Computed values

PET-MAD-S 1.6 (machine-learned potential) gives TaNb2C3 (P-6m2) a cell volume of 157.2 Å³ and a number of formula units Z of 2.
r2SCAN meta-GGA predicts that BiCaO6Te (P-31c) has a cell volume (Z = 2) of 258.3 Å³.
HSEsol predicts that PPt5Sn (P4/mmm) has a cell volume of 107.7 Å³ and a number of atoms in the cell of 7.
DFT (PBE) gives Se2TeY2 (I-4m2) a cell volume (Z = 2) of 343.7 Å³.
optB86b-vdW predicts that AgBiBr2S (Cmcm) has a cell volume (20 atoms) of 518.2 Å³.
r2SCAN+rVV10 predicts that C2Cs2Pd (P-3m1) has a cell volume of 143.2 Å³ and a number of atoms in the cell of 5.
vdW-DF gives PdScSi (P-6m2) a cell volume (Z = 2) of 104.9 Å³.
r2SCAN meta-GGA predicts that GeNV2 (P63/mmc) has a cell volume of 92.57 Å³ and a number of atoms in the cell of 8.
r2SCANh gives rocksalt sodium bromide (Fm-3m) a cell volume of 206.8 Å³ and a number of formula units Z of 4.
r2SCAN+rVV10 predicts that CuMgSc (I4mm) has a cell volume of 111.3 Å³, a number of formula units Z of 2 and a volume per atom of 18.55 Å³.
SevenNet-l3i5 (machine-learned potential) gives bct tin (I4/mmm) a cell volume (2 atoms) of 56.23 Å³.
DFT (PBEsol) gives Ge3SeSn2Te4 (Cm) (remark: doubtful: it relaxed to a cell whose proportions differ from the given one's by over 8%) a cell volume of 544.4 Å³ and a number of atoms in the cell of 20.
rev-vdW-DF2 gives Hf2S4SeSnTe (Cm) a cell volume (Z = 2) of 454.4 Å³.
r2SCAN meta-GGA gives BBaScSe4 (P21/m) a cell volume (14 atoms) of 340.2 Å³.
DFT-LDA predicts that In3ScSe6 (R3m) has a cell volume (hexagonal axes, 30 atoms) of 722.4 Å³.
DFT (PBEsol) predicts that Ge3O8Si (Imm2) has a cell volume of 445.1 Å³ and a number of formula units Z of 4.
DFT (PBEsol) gives BaAg2MnTe4 (I222) a cell volume (Z = 2) of 468.7 Å³ and a volume per atom of 29.29 Å³.
SevenNet-0 (machine-learned potential) predicts that FeNa2O3 (Cmc21) has a cell volume (24 atoms) of 353.0 Å³.
DFT (PBEsol) predicts that C3Hf2Ti (I4/mmm) has a cell volume of 138.3 Å³ and a number of formula units Z of 2.
HSE06 hybrid DFT gives Bi2NaO6Sc (R3) a cell volume (hexagonal axes) of 421.5 Å³, a number of atoms in the cell of 30 and a volume per atom of 14.05 Å³.
DFT (PBEsol) predicts that CGe7 (Pm) has a cell volume (8 atoms) of 157.6 Å³.
DFT-LDA predicts that YTiTaO6 (yttrium titanium tantalate) (P-31c) has a cell volume of 215.6 Å³, a number of atoms in the cell of 18 and a volume per atom of 11.98 Å³.
HSE06 hybrid DFT predicts that Sr3Sb2O8 (R-3m) has a cell volume (hexagonal axes) of 622.9 Å³ and a number of atoms in the cell of 39.
rev-vdW-DF2 predicts that S3SeW2 (Cm) has a cell volume (12 atoms) of 223.6 Å³.
r2SCAN meta-GGA predicts that Ge3Na3O14SbSi2 (P321) has a cell volume of 282.4 Å³ and a number of atoms in the cell of 23.
DFT (PBEsol) predicts that ZrTiAl6 (P4/mmm) has a cell volume (8 atoms) of 129.1 Å³ and a volume per atom of 16.14 Å³.
r2SCAN meta-GGA gives Nd5Co7BH9 (P4/nmm) a cell volume of 569.4 Å³ and a number of atoms in the cell of 44.
r2SCAN+D3(BJ) gives Bi2SeTe2 (R3m) a cell volume (hexagonal axes) of 491.2 Å³, a number of atoms in the cell of 15 and a volume per atom of 32.75 Å³.
r2SCAN meta-GGA predicts that Mg2ZnCoF8 (P-1) has a cell volume of 133.8 Å³ and a number of atoms in the cell of 12.
DFT-LDA predicts that Se (selenium) (R-3m) has a cell volume (hexagonal axes) of 140.3 Å³, a number of atoms in the cell of 6 and a volume per atom of 23.38 Å³.
DFT (PBEsol) predicts that Mo6TlSe8 (R-3) has a cell volume (hexagonal axes) of 938.0 Å³ and a number of formula units Z of 3.
r2SCAN+U gives MgO8ThV2 (P21) a cell volume (24 atoms) of 323.0 Å³.